Computed values

crystal	space group	case	theory	remark	E − E(P-3m1 order, 33% unlike pairs) [meV atom⁻¹]
SrY2S3	P-3m1	P3m1 order with 33% unlike pairs	optB88-vdW	doubtful: it includes the strain energy of another functional's geometry	4.433